First-principles data

With r2SCAN, we obtain for TiTa3Fe8 in R3m a product of resistivity and electron mean free path along the least favourable axis of 17.1 ×10⁻¹⁶ Ω m² and a current spin polarisation P of -15 %.
With r2SCAN, we obtain for intermetallic CoNi2Pt in I-4m2 a Co 3d PDOS at E_F (states/eV/Co atom) of 1.10, a Ni 3d PDOS at E_F (states/eV/Ni atom) of 1.09 and a Pt 5d PDOS at E_F (states/eV/Pt atom) of 0.37.
With r2SCAN, we obtain for BaPbTa2O6 in P4/mmm an electronic density of states near the Fermi level (within about 0.2 eV) of 0.335 states/eV per atom.
Calculations on the (110) surface of HoB12 in Fm-3m (ending in HoB2 over 5 B and, on the other side, ending in 5 B over 5 B) with r2SCAN yield an average surface energy of 3.00 J m-2 and a mean surface stress (f_xx + f_yy)/2 (tension positive) of 1.7 N/m.
With r2SCAN, we obtain for intermetallic Y2Sc3Sn2 in C2/m a density of states at the Fermi energy including spin-orbit interaction of 0.62 per eV per atom.
Calculations on ThCr2Si2-type LaCo2P2 in I4/mmm with r2SCAN yield a one-dimensional rms displacement of La atoms at 298 K of 0.078 Å, a one-dimensional rms displacement of Co atoms at 298 K of 0.074 Å and a one-dimensional rms displacement of P atoms at 298 K of 0.075 Å.
Calculations on intermetallic Ra2Au in Pnnm with r2SCAN yield a density of states at the Fermi energy including spin-orbit interaction of 0.78 per eV per atom.
Calculations on In2GeTe in I-42d (at 600 K) with r2SCAN+rVV10 yield a lattice thermal conductivity of 2.2 W/m-K, an isotopically pure κ_ph of 2.3 W/m-K, a lattice thermal conductivity at a grain size of 100 nm of 1.5 W/m-K, a phonon thermal diffusivity of 1.8 mm²/s, a volumetric heat capacity at constant volume of 1.27 MJ/(m³ K) and a heat-capacity-weighted anharmonic linewidth (% of frequency) of 2.8.